| Formula | Symmetry | Theory | Result |
|---|---|---|---|
| Ag3Cu | P4/mmm | GGA-PBEsol | cell volume V 61.36 Å³; number of formula units Z 1 |
| rhombohedral Al2 S1 Se1 | No. 160 | PBE+D3(BJ) | unit cell volume (hexagonal axes) 274.6 Å³; number of formula units Z 3 |
| monoclinic Ba1 O8 Ti1 V2 | No. 12 | GGA-PBEsol | unit cell volume (24 atoms) 365.2 Å³; volume per atom 15.22 Å³ |
| tetragonal Ge1 Ir2 Si1 | No. 129 | PET-OMat-S (machine-learned potential) | cell volume 118.2 Å³; number of formula units Z 2 |
| hexagonal C1 Si1 W2 | No. 187 | GGA-PBEsol | volume of the conventional unit cell (4 atoms) 49.64 Å³ |
| tetragonal Cr2 H6 Li1 | No. 136 | r²SCAN | unit cell volume (18 atoms) 147.8 Å³; volume per atom 8.210 Å³ |
| Ba3SrCu2O6 | C2 | r²SCAN | unit cell volume (24 atoms) 395.7 Å³ |
| Cd3ZnS4 | P-43m | r²SCAN | volume of the unit cell 190.4 Å³; number of formula units Z 1 |
| rhombohedral Ca1 H1 P1 Zn1 | No. 166 | PBEsol+D3(BJ) | unit cell volume (hexagonal axes, Z = 6) 373.6 Å³ |
| orthorhombic Co1 Ni2 Ru1 Si4 Zr2 | No. 21 | r²SCAN | unit cell volume 279.9 Å³; number of atoms in the cell 20 |
| monoclinic Ag4 Co2 Ni5 | No. 8 | EAM (force field) | unit cell volume 299.7 Å³; number of atoms in the cell 22; volume per atom 13.62 Å³ |
| rhombohedral As1 Ge1 In1 Se1 | No. 160 | r2SCAN+rVV10 | unit-cell volume (hexagonal axes) 320.3 Å³; number of atoms in the cell 12 |
| PbCo(TeO3)2 | P21/c | r2SCAN+U | unit cell volume 297.2 Å³; number of formula units Z 2; volume per atom 14.86 Å³ |
| rhombohedral Ca1 Se8 Ti4 | No. 166 | MACE-MPA-0 (machine-learned potential) | conventional cell volume (hexagonal axes, 39 atoms) 959.0 Å³; volume per atom 24.59 Å³ |
| orthorhombic C1 Pb1 Si4 | No. 44 | vdW-DF3-opt1 | conventional cell volume 233.0 Å³; number of formula units Z 2; volume per atom 19.42 Å³ |
| hexagonal Mo1 Se4 Ti1 | No. 187 | rev-vdW-DF2 | cell volume (Z = 1) 127.0 Å³; volume per atom 21.16 Å³ |
| β-gallium monotelluride | - | rev-vdW-DF2 | conventional cell volume (Z = 4) 246.1 Å³ |
| hexagonal Ag1 As1 Mn1 | No. 186 | r²SCAN | unit cell volume (Z = 2) 111.5 Å³ |
| InGaAs2 | Cmmm | GGA-PBEsol | unit cell volume 428.8 Å³; number of atoms in the cell 16 |
| Ba7SrCaSi12O15(CN2)6N8 | P1 | PBE0 | cell volume V 943.0 Å³; number of atoms in the cell 62 |
| orthorhombic Ge4 Se9 | No. 29 | r2SCAN+rVV10 | unit-cell volume 1517 Å³; number of formula units Z 4 |
| triclinic S2 Sn3 Te2 | No. 2 | PET-OMat-S (machine-learned potential) | conventional cell volume (7 atoms) 213.0 Å³; volume per atom 30.43 Å³ |
| rhombohedral La3 O13 Pa1 Th3 | No. 148 | r²SCAN | unit cell volume (hexagonal axes) 1883 Å³; number of formula units Z 6 |
| tetragonal Bi2 Ge1 S2 Te2 | No. 119 | GGA-PBEsol | unit cell volume 380.8 Å³; number of atoms in the cell 14 |